Calculated properties

Ga$_3$Zn$_3$Te$_2$SeI$_3$ (#157); r²SCAN+D3(BJ); cell volume: 361.7 Å³; number of atoms in the cell: 12; volume per atom: 30.14 Å³
BeCd2Se3 (Cc); r2SCAN meta-GGA; unit-cell volume: 581.6 Å³; number of formula units Z: 4
bixbyite-type aluminium oxide; HSE06 hybrid DFT; conventional cell volume: 699.2 Å³; number of atoms in the cell: 80
Sn2Si3 (Imm2); SevenNet-l3i5 (machine-learned potential); volume of the unit cell: 520.5 Å³; number of formula units Z: 4
beta-calcium metal; r2SCAN meta-GGA; cell volume V: 87.31 Å³; number of atoms in the cell: 2
Pt$_2$PbI$_6$ (#2); r²SCAN+rVV10; volume of the conventional unit cell: 330.2 Å³; number of formula units Z: 1; volume per atom: 36.69 Å³
VFe (Pm-3m); GGA-PBE; conventional cell volume (Z = 1): 24.06 Å³
GeBrCl (R-3); r²SCAN+rVV10; volume of the unit cell (hexagonal axes, Z = 18): 1891 Å³